Simulation summary

PBE gives ordered Zr₀.₅Ti₀.₅N (P6̄m2, #187) a conventional cell volume (4 atoms) of 43.38 Å³. r2SCAN+rVV10 predicts that WAlCsSi₂N₅ (P3m1, #156) has a volume of the conventional unit cell (Z = 4) of 829.2 Å³. EAM (force field) gives Ag₅Au₄ (I4/mmm, #139) a cell volume V of 303.5 Å³ and a number of atoms in the cell of 18. PBEsol gives Heusler InAu₂Ti a cell volume V (Z = 4) of 282.3 Å³. r2SCAN+rVV10 predicts that Ba6AsP3 (R3) has a unit cell volume (hexagonal axes, 30 atoms) of 1241 Å³. rSCAN gives bcc Au a unit-cell volume of 35.57 Å³, a number of atoms in the cell of 2 and a volume per atom of 17.78 Å³. LDA predicts that Ga2STe2 (R3m) has a volume of the conventional unit cell (hexagonal axes, 15 atoms) of 348.1 Å³ and a volume per atom of 23.21 Å³. PW91 gives HgZnSiSe4 (I-4) a cell volume of 375.9 Å³ and a number of atoms in the cell of 14. r²SCAN predicts that Zn₂Au₈Mn (C2/m, #12) has a unit-cell volume of 367.6 Å³ and a number of atoms in the cell of 22. r²SCAN gives Sc2Mg2Ti (I4/mmm) a unit-cell volume (10 atoms) of 223.4 Å³. PET-OMAD-S+D3(BJ) (machine-learned potential) predicts that C₄HN₅ (P2₁/c, #14) has a unit-cell volume (40 atoms) of 481.1 Å³. HSE06 gives Sn₂NaRbO₂F₆ (Pnma, #62) a cell volume V of 752.6 Å³, a number of formula units Z of 4 and a volume per atom of 15.68 Å³. r²SCAN predicts that Pd₇MgSe₂ (I4/mmm, #139) has a unit cell volume (Z = 2) of 331.4 Å³ and a volume per atom of 16.57 Å³. r²SCAN predicts that FeCo2Ga (Fm-3m) has a unit cell volume (16 atoms) of 182.2 Å³. MACE-MPA-0 (machine-learned potential) gives Pb2ZrTiO6 (Pmm2) (remark: doubtful: it relaxed to a cell whose proportions differ from the given one's by over 8%) a unit cell volume of 147.3 Å³, a number of atoms in the cell of 10 and a volume per atom of 14.73 Å³. non-SCC DFTB (tight binding) gives α-quartz SiO₂ a conventional cell volume (9 atoms) of 110.7 Å³ and a volume per atom of 12.30 Å³. HSE06 predicts that Te (R-3) has a unit-cell volume (hexagonal axes, 18 atoms) of 688.2 Å³. PBEsol gives CaPtAl3 (Fmm2) a unit cell volume of 388.0 Å³ and a number of atoms in the cell of 20. LDA predicts that PbSi₄CGe₄ (Imm2, #44) has a cell volume of 392.7 Å³ and a number of atoms in the cell of 20. r²SCAN gives In₂AlRh (Pnma, #62) a conventional cell volume of 311.6 Å³, a number of formula units Z of 4 and a volume per atom of 19.48 Å³. r²SCAN gives Y₆Ca₂RaO₁₂ (P6̄, #174) a cell volume of 308.3 Å³ and a number of formula units Z of 1. LDA gives TaHf (P4/mmm, #123) a unit cell volume of 37.92 Å³ and a number of formula units Z of 1. revTPSS gives InI (Cmcm) a cell volume V (8 atoms) of 284.4 Å³. BEEF-vdW gives RuLaCs₂O₆ (Fm3̄m, #225) a conventional cell volume (40 atoms) of 675.1 Å³ and a volume per atom of 16.88 Å³. r²SCAN predicts that AuBiO₂ (P6₃/mmc, #194) has a unit cell volume of 141.8 Å³, a number of formula units Z of 2 and a volume per atom of 17.72 Å³. r²SCAN predicts that TiCoNaSe₃ (P2₁/m, #11) has a cell volume V of 251.2 Å³ and a number of formula units Z of 2. r²SCAN predicts that Pb₂Rh (Fm3̄m, #225) has a unit cell volume (Z = 4) of 289.3 Å³ and a volume per atom of 24.11 Å³. r²SCAN gives SrCaLa8Si6O26 (P3) a cell volume of 584.2 Å³, a number of atoms in the cell of 42 and a volume per atom of 13.91 Å³. PET-OMat-S (machine-learned potential) gives rutile-type ZrO2 (P42/mnm) a volume of the conventional unit cell of 78.50 Å³ and a number of formula units Z of 2. PBEsol gives In₃Sc₃Sb₂Te₄ (P1̄, #2) a unit cell volume (12 atoms) of 335.1 Å³. r²SCAN predicts that ZnPt₂Sc (P4/mmm, #123) has a volume of the conventional unit cell of 63.61 Å³, a number of atoms in the cell of 4 and a volume per atom of 15.90 Å³. r²SCAN predicts that GaZr₄C₂S (P6̄m2, #187) has a volume of the conventional unit cell of 130.2 Å³ and a number of atoms in the cell of 8.